Computed values

DFT-r2SCAN gives rhombohedral Al2Ga2In3As7 [#160] a cell volume V (hexagonal axes, Z = 3) of 1058 Å³ and a volume per atom of 25.19 Å³.

DFT-HSE06 gives monoclinic GaNa4I5 [#12] a volume of the conventional unit cell of 696.6 Å³ and a number of atoms in the cell of 20.

DFT-PBEsol predicts that V2Ga3 [P-1] has a unit-cell volume (5 atoms) of 71.28 Å³ and a volume per atom of 14.26 Å³.

r2SCAN+D3(BJ)-ATM predicts that BaZnOS [Cmcm] has a conventional cell volume of 308.5 Å³ and a number of atoms in the cell of 16.

mBEEF predicts that orthorhombic W3Nb [#71] has a cell volume V of 126.8 Å³, a number of formula units Z of 2 and a volume per atom of 15.85 Å³.

SevenNet-0 (machine-learned potential) predicts that rhombohedral GaAlInScO6 [#146] has a unit cell volume (hexagonal axes) of 324.6 Å³ and a number of formula units Z of 3.

DFT-PBE gives hexagonal Ni4EuB [#191] a unit cell volume (12 atoms) of 154.3 Å³.

DFT-r2SCAN gives tetragonal Lu2Sr3O5Cl2 [#139] a cell volume of 433.9 Å³, a number of atoms in the cell of 24 and a volume per atom of 18.08 Å³.